First-principles data

According to r2SCAN+rVV10, vacancy-ordered double perovskite SnCs2Cl6 (space group Fm-3m, no. 225) has a per-axis rms displacement of Cs atoms from equilibrium at 298 K of 0.157 Å, a per-axis rms displacement of Sn atoms from equilibrium at 298 K of 0.130 Å and a per-axis rms displacement of Cl atoms from equilibrium at 298 K of 0.156 Å.

At the r2SCAN+rVV10 level, Ba2Cd2Sb3 (space group C2/m) shows a per-axis rms displacement of Ba atoms from equilibrium at 298 K of 0.111 Å, a per-axis rms displacement of Cd atoms from equilibrium at 298 K of 0.125 Å and a per-axis rms displacement of Sb atoms from equilibrium at 298 K of 0.107 Å.

At the DFT-r2SCAN level, LaSnSbO6 (space group P312) shows a per-axis rms displacement of La atoms from equilibrium at 298 K of 0.078 Å, a per-axis rms displacement of Sn atoms from equilibrium at 298 K of 0.066 Å, a per-axis rms displacement of Sb atoms from equilibrium at 298 K of 0.063 Å and a per-axis rms displacement of O atoms from equilibrium at 298 K of 0.086 Å.

According to r2SCAN+U+rVV10, VLiCl4 (space group P-1, no. 2) has a per-axis rms displacement of Li atoms from equilibrium at 298 K of 0.169 Å, a per-axis rms displacement of V atoms from equilibrium at 298 K of 0.113 Å and a per-axis rms displacement of Cl atoms from equilibrium at 298 K of 0.126 Å.